Compound	Space group	Theory	Result
AgIn	Pmmn	r²SCAN	real part of the dielectric function at 633 nm -24; ε2 at 633 nm 21
Mo4Ga2C3	P-6m2	r²SCAN	calculated density 8.32 g/cc; energy above the lowest-energy combination of other phases 67 meV atom⁻¹; cohesive energy per atom 5.77 eV/atom; electronic DOS g(EF) 0.40 per eV per atom